CuMgInTe3 [Cm] by perturbation theory (r²SCAN) → electronic permittivity, as AMSET was given it 8.5
Cd2OS [I-42d] by perturbation theory (r²SCAN) → electronic permittivity, as AMSET was given it 6.1
spinel ZnRh2O4, temperature: 900, bands: hse06, carriers: electrons, doping: 19 by perturbation theory (r²SCAN) → electronic permittivity, as AMSET was given it 7.2
ordered Mg0.25Hg0.75Te [P-43m], temperature: 600, bands: hse06, carriers: holes, doping: 19 by perturbation theory (r²SCAN) → electronic permittivity, as AMSET was given it 10.7
Se8S [P2/c], temperature: 600, bands: hse06, carriers: electrons, doping: 19 by perturbation theory (r²SCAN) → electronic permittivity, as AMSET was given it 8.5
CaHgCd2Se4 [I-42m] by perturbation theory (r²SCAN) → electronic permittivity, as AMSET was given it 6.1